Computed values

| formula | space group | functional | lowest zone-centre optic mode frequency (negative when imaginary) [cm⁻¹] |
|---|---|---|---|
| rhombohedral Ca2Pd3As | R-3m, rhombohedral | HSE06 | 69.90 |